hexagonal TaB2(0001) on tetragonal MoO2(101); r²SCAN+rVV10; work of separation: 3.88 J/m²; closest atomic contact across the interface: 1.97 Å
Al3Ag12Mg in P4/mmm; r2SCAN; ε′(633 nm): -14; imaginary dielectric function ε_2(633 nm): 8.9
Al2InP3 in Cc, conduction electrons; r²SCAN+SOC; maximum power factor divided by relaxation time at 300 K: 8.7 ×10¹⁰ W/(m K² s); maximum power factor divided by relaxation time at 600 K: 26 ×10¹⁰ W/(m K² s); maximum power factor divided by relaxation time at 900 K: 47 ×10¹⁰ W/(m K² s)
In2AlMnBa in P4/mmm; PET-OMat-S (machine-learned potential); enthalpy of formation: -0.2 eV/atom
YPmCl3 in C2/m; r²SCAN+rVV10; electron band mass: 1.70 m_0
Re2TeSe2S in P-1; r²SCAN+rVV10; avg. Bader charge (Re): 0.75 e; avg. Bader charge (Te): 0.01 e; avg. Bader charge (Se): -0.46 e; avg. Bader charge (S): -0.60 e
CrGa2SbO8 in Cmmm; r²SCAN+U; rms displacement of Sb along the a axis at 298 K: 0.048 Å; rms displacement of Sb along the b axis at 298 K: 0.062 Å; rms displacement of Sb along c at 298 K: 0.052 Å; rms displacement of O along the a axis at 298 K: 0.070 Å; rms displacement of O along the b axis at 298 K: 0.075 Å; rms displacement of O along c at 298 K: 0.062 Å
SnIn3Pd2Cu2 in Pmm2; MACE-MPA-0 (machine-learned potential); K_0: 73 GPa
Ti7Al6 in R-3m; r2SCAN; absorptive part of the interband relative permittivity at 3 eV: 12; absorptive part of the interband relative permittivity at 5 eV: 8.3
CoMgF5 in C2/c, antimony atom occupying a magnesium lattice site, 1 in 8; vdW-DF2 (remark: not the ground state); M_tot per cell: 29 μ_B; largest local magnetic moment (spin contribution): 3.093 μ_B
InCu6Sr12 in Im-3; r2SCAN; plasma frequency ω_p: 1.90 eV; v_F,rms: 2.56 ×10⁵ m/s; ρ_0λ product: 37.1 ×10⁻¹⁶ Ω m²
GaGeO3 in P-31m, conduction electrons; HSE06+SOC; maximum power factor divided by relaxation time at 300 K: 2.3 ×10¹⁰ W/(m K² s); maximum power factor divided by relaxation time at 600 K: 6.3 ×10¹⁰ W/(m K² s); maximum power factor divided by relaxation time at 900 K: 11 ×10¹⁰ W/(m K² s)
BiLa5Sb4 in Immm; r²SCAN+rVV10; avg. Bader charge (La): 1.59 e; avg. Bader charge (Bi): -1.52 e; avg. Bader charge (Sb): -1.61 e
Mg2Sc2Co in I4/mmm, at 2 GPa; PBEsol+DMFT; largest screened d-shell local moment in the paramagnetic phase: 0.386 μ_B; max. d-shell μ_inst: 1.448 μ_B; ratio of the quasiparticle effective mass to the band mass: 1.361
AlYGd in Pnma; r2SCAN; atomic volume: 27 Å³/atom
tetragonal PbTiO3(100) contacted by fcc Au(110); r²SCAN+rVV10 with HSE06 band edges (remark: this method failed a lab check: a barrier's change between two metals on one substrate); n-type barrier height: 1.23 eV; p-type barrier height: 1.63 eV
HgCd2S3 in Cmc21, La on Hg's site, in the growth that favours it most; r²SCAN+rVV10 with HSE06 band edges; formation energy for E_F in the middle of the band gap: 0.83 eV
Sn3RhMg in C2/m; r2SCAN; σ_abs/V for a small spherical nanoparticle in water at λ = 400–700 nm: 12 μm²/μm³; σ_abs/V for a small spherical nanoparticle in water at λ = 700–1350 nm: 4.1 μm²/μm³
BiLa3O4Se3 in Amm2; r2SCAN; atomic volume: 21 Å³/atom
10H-SiC in P3m1, V on Si's site, site 1c at 2/3 1/3 0.7, in the growth that favours it most; r²SCAN with HSE06 band edges; formation energy for E_F in the middle of the band gap: 2.56 eV
Tl2P2S6 in Immm; r2SCAN (remark: without LO-TO splitting); ω_max(Γ): 648 cm⁻¹
Ti2BaO5 in Pnma, iron atom occupying a titanium lattice site, site 4c at 0.27 0.25 0.9; r²SCAN with HSE06 band edges; unpaired-spin count for q = +3: 1; unpaired-spin count for q = +1: 3; unpaired-spin count for q = 0: 4; unpaired-spin count for q = -1: 5; unpaired-spin count for q = -2: 4
C4H14Br4N2Pb in P-1; r²SCAN+rVV10; calculated E_g^dir: 2.88 eV; calculated band-gap energy (incl. SOC): 2.08 eV
FeSc2KO6 in R-3, on the lattice of KLa2FeO6; CHGNet 0.3.0+D3(BJ) (machine-learned potential); lowest zone-center optical phonon frequency (negative if imaginary): 56.39 cm⁻¹
BiLiO3 in R3c, on the lattice of LiNbO3; PBEsol; m_h* (harmonic average over directions): 1.702 m_0
SbAsTe3 in C2/m, temperature: 900, bands: hse06, carriers: holes, doping: 19; strained cells' stresses (r²SCAN+rVV10); longitudinal (P-wave) modulus fed into AMSET: 48 GPa
VO2 in Pca21; r²SCAN+U shifted to the HSE06 gap; calculated E_onset − E_g: 0.12 eV; direct optical absorption onset E_onset at 10 μm⁻¹: 2.35 eV; direct absorption coefficient at 589 nm: 0.00 per μm; ideal solar cell efficiency for a 0.5 μm thick absorber with direct absorption only: 17.9 %
C12H16Br2CuN4O4 in P21/c; r²SCAN+rVV10; N 2p orbital occupancy per atom: 3.8; mean energy of the filled nitrogen 2p states measured from the valence band edge: -5.80 eV; H 1s orbital occupancy per atom: 0.5; mean energy of the filled hydrogen 1s states measured from the valence band edge: -6.85 eV; Cu 3d orbital occupancy per atom: 9.2; mean energy of the filled copper 3d states measured from the valence band edge: -2.09 eV
Ru4YGe6 in I-42m; r2SCAN; second-order elastic constant C11: 256 GPa; second-order elastic constant C12: 101 GPa; second-order elastic constant C13: 110 GPa; second-order elastic constant C33: 274 GPa; second-order elastic constant C44: 82.9 GPa; second-order elastic constant C66: 64.3 GPa
CaSi(BO3)2 in R-3, Ho on Ca's site; r²SCAN with HSE06 band edges; number of unpaired spins in the +1 charge state (4f electrons not counted): 0.00; number of unpaired spins in the 0 charge state (4f electrons not counted): 1; number of unpaired spins in the -1 charge state (4f electrons not counted): 0.00; number of unpaired spins in the -2 charge state (4f electrons not counted): 1; number of unpaired spins in the -3 charge state (4f electrons not counted): 0.00
Ni10YLa in Pmmm; r2SCAN; average Bader volume of La: 19.1 Å³; average Bader volume of Y: 14.1 Å³; average Bader volume of Ni: 13.0 Å³
RhMnLi3O6 in C2; r²SCAN+U; magnetic moment: 0.1 μ_B/atom